## Magnéli phase W10O29
r2SCAN+D3 results
magnetic moment: 0.00 μB per formula unit

## Sr2Pt2Cu [Immm, no. 71]
r2SCAN results
magnetic moment: 0.00 μB per formula unit

## MnPtPdCu [F-43m, no. 216]
r2SCAN results
remark: not the ground state
magnetic moment: 4.56 μB per formula unit

## Be2Ga3BO8 [R3, no. 146]
r2SCAN results
magnetic moment: 0.00 μB per formula unit

## half-Heusler MnIrSb [F-43m]
r2SCAN results
remark: the magnetic order is undecided
magnetic moment: 3.45 μB per formula unit

## MgZr6CdAl2 [Cmmm, no. 65]
r2SCAN results
magnetic moment: 0.00 μB per formula unit

## SrTiTeO6 [P312]
HSE06 results
magnetic moment: 0.00 μB per formula unit

## KVCl4 [I-4, no. 82]
r2SCAN+U+rVV10 results
magnetic moment: 2.00 μB per formula unit

## CsKOs2F12 [R-3m, no. 166]
PBEsol results
remark: another spin order may be lower
magnetic moment: 6.00 μB per formula unit

## delafossite LuAgO2 [R-3m, no. 166]
r2SCANh results
magnetic moment: 0.00 μB per formula unit

## KTiNi5Te2 [P4/mmm, no. 123]
r2SCAN+rVV10 results
magnetic moment: 0.00 μB per formula unit

## Sr2CoAuO [P4/mmm, no. 123]
PBEsol results
remark: another spin order may be lower
magnetic moment: 0.78 μB per formula unit

## double perovskite Ba2LuNbO6
PBE results
magnetic moment: 0.00 μB per formula unit

## Ag2MgSnTe4 [I-42m, no. 121]
r2SCAN+rVV10 results
magnetic moment: 0.00 μB per formula unit

## CaSnN2 [P6_3/mmc, no. 194]
r2SCAN results
magnetic moment: 0.00 μB per formula unit

## PtNi2Co3 [P4/mmm, no. 123]
r2SCAN results
remark: another spin order may be lower
magnetic moment: 7.67 μB per formula unit